{"compound": "Zr2Rh6B", "space_group": "Fm-3m", "method": "r2SCAN", "conventional cell volume [Å³]": 514.8, "number of atoms in the cell": 36}
{"compound": "triclinic NbGa4Zn8Sb3N16", "space_group": "P1", "method": "HSEsol", "unit cell volume [Å³]": 387.8, "number of atoms in the cell": 32}
{"compound": "tetragonal HgPt4Sc5", "space_group": "P4/mmm", "method": "r2SCAN", "volume of the unit cell (Z = 1) [Å³]": 184.6}
{"compound": "triclinic V2TiS7", "space_group": "P-1", "method": "HSE06+D3", "cell volume (Z = 4) [Å³]": 690.8, "volume per atom [Å³]": 17.27}
{"compound": "PdNi3Ge2Si2", "space_group": "Pm", "method": "PBE", "unit cell volume [Å³]": 109.8, "number of atoms in the cell": 8, "volume per atom [Å³]": 13.73}
{"compound": "triclinic FeMnNaO4", "space_group": "P-1", "method": "r2SCAN+U", "unit cell volume (Z = 2) [Å³]": 165.3}
{"compound": "monoclinic In2GeTe6", "space_group": "C2/c", "method": "PBEsol", "cell volume (36 atoms) [Å³]": 1363}
{"compound": "LuBr3", "space_group": "P63/m", "method": "r2SCAN", "unit cell volume [Å³]": 278.7, "number of atoms in the cell": 8}
{"compound": "cubic Sn4As3P", "space_group": "Pm-3m", "method": "rev-vdW-DF2", "unit cell volume (8 atoms) [Å³]": 188.8}
{"compound": "orthorhombic La2MgCa", "space_group": "Pmm2", "method": "HSEsol", "remark": "doubtful: it relaxed to a cell whose proportions differ from the given one's by over 8%", "unit cell volume [Å³]": 134.9, "number of atoms in the cell": 4}
{"compound": "hexagonal Mg2RbCsF6", "space_group": "P-6m2", "method": "PBE", "unit-cell volume (10 atoms) [Å³]": 180.0}
{"compound": "trirutile-type lithium hexafluoromolybdate(IV)", "method": "r2SCAN+U", "cell volume [Å³]": 198.9, "number of formula units Z": 2}
{"compound": "triclinic IrBaO5", "space_group": "P-1", "method": "r2SCAN", "unit cell volume [Å³]": 193.9, "number of atoms in the cell": 14, "volume per atom [Å³]": 13.85}
{"compound": "hexagonal Zr5C2N3", "space_group": "P-6m2", "method": "PBEsol", "unit cell volume (Z = 1) [Å³]": 125.2}
{"compound": "monoclinic Cu2Ni7La3", "space_group": "C2/m", "method": "PBEsol", "remark": "doubtful: it relaxed to a cell whose proportions differ from the given one's by over 8%", "conventional cell volume [Å³]": 358.1, "number of formula units Z": 2, "volume per atom [Å³]": 14.92}
{"compound": "orthorhombic AuLuSrTe3", "space_group": "Cmcm", "method": "r2SCAN+rVV10", "unit cell volume (Z = 4) [Å³]": 706.6}
{"compound": "trigonal Zn2CdMgS4", "space_group": "P3m1", "method": "CHGNet 0.3.0 (machine-learned potential)", "unit cell volume [Å³]": 179.0, "number of formula units Z": 1}
{"compound": "rhombohedral Sc2N", "space_group": "R-3m", "method": "r2SCAN+rVV10", "volume of the conventional unit cell (hexagonal axes) [Å³]": 142.6, "number of formula units Z": 3}
{"compound": "orthorhombic Al2BAs3", "space_group": "Imm2", "method": "PET-OMat-S+D3(BJ) (machine-learned potential)", "unit cell volume [Å³]": 233.6, "number of formula units Z": 2}
{"compound": "orthorhombic Ga5ZnRh6", "space_group": "Cmmm", "method": "r2SCAN", "cell volume [Å³]": 322.6, "number of formula units Z": 2, "volume per atom [Å³]": 13.44}
{"compound": "MnAu3", "space_group": "P63/mmc", "method": "r2SCAN", "unit cell volume (8 atoms) [Å³]": 136.3}
{"compound": "LaF3", "space_group": "Pm-3m", "method": "PBEsol", "cell volume [Å³]": 99.67, "number of atoms in the cell": 4}
{"compound": "Pd", "space_group": "Fm-3m", "method": "PBE", "cell volume (4 atoms) [Å³]": 61.23}
{"compound": "orthorhombic Ni2MgAs", "space_group": "Cmcm", "method": "r2SCAN", "unit cell volume (Z = 4) [Å³]": 221.3}